Computed values

| Crystal | Space group | Case | Functional | Remark | Result | experiment |
|---|---|---|---|---|---|---|
| rhombohedral LaYAsSb | R3m, no. 160 | - | HSE | - | D(E) averaged from about 0.2 eV below to about 0.2 eV above EF 0.084 states/eV per atom | - |
| LuCoIn5 | P4/mmm | - | MS1 | - | D(E) averaged from about 0.2 eV below to about 0.2 eV above EF 0.353 states/eV per atom | - |
| Sn3S | Pmm2 | - | rMS-RPBEl | doubtful | D(E) averaged from about 0.2 eV below to about 0.2 eV above EF 0.382 states/eV per atom; average electron speed at the Fermi level 7.551 10⁵ m/s | - |
| antiperovskite La3InN | Pm-3m, no. 221 | +1.5% biaxial strain parallel to (001) | SCAN | - | D(E) averaged from about 0.2 eV below to about 0.2 eV above EF 0.448 states/eV per atom; strain energy 5.148 meV atom⁻¹; half-trace of the in-plane stress tensor (compression negative) 2.085 GPa | - |
| hexagonal CaYPt4Zn2 | P-6m2, no. 187 | - | N12 | - | D(E) averaged from about 0.2 eV below to about 0.2 eV above EF 0.397 states/eV per atom | - |
| trigonal ZrMoSe3Te | P3m1, no. 156 | at a pressure of 1 GPa | HSE | - | D(E) averaged from about 0.2 eV below to about 0.2 eV above EF 0.281 states/eV per atom | - |
| cubic MgLuNi4 | F-43m, no. 216 | - | mBEEF | - | D(E) averaged from about 0.2 eV below to about 0.2 eV above EF 0.682 states/eV per atom | - |
| CaLiZrIn | F-43m | - | optB88-vdW | - | D(E) averaged from about 0.2 eV below to about 0.2 eV above EF 0.823 states/eV per atom; average electron speed at the Fermi level 2.243 10⁵ m/s; Hill shear modulus 29.18 GPa; VRH-averaged elastic modulus E 73.21 GPa; elastic modulus C11 73.11 GPa; elastic modulus C12 38.02 GPa | - |
| BaLa2Ru | R3m | - | BLYP | - | D(E) averaged from about 0.2 eV below to about 0.2 eV above EF 0.731 states/eV per atom; average electron speed at the Fermi level 2.475 10⁵ m/s | - |
| trigonal BaZnCu2P2 | P-3m1, no. 164 | - | r²SCAN | - | D(E) averaged from about 0.2 eV below to about 0.2 eV above EF 0.076 states/eV per atom | - |
| tetragonal Ni5InAs | P4/mmm, no. 123 | - | LAK | - | D(E) averaged from about 0.2 eV below to about 0.2 eV above EF 0.207 states/eV per atom | - |
| L12 CrPt3 | - | - | optB88-vdW+SOC | - | D(E) averaged from about 0.2 eV below to about 0.2 eV above EF 1.216 states/eV per atom; maximum spin magnetic moment on a single atom 2.688 Bohr magnetons; max. abs. orbital moment on a single atom 0.148 Bohr magnetons | ordered moment 2.22 μB (for Cr, 300 K, ordered alloy) |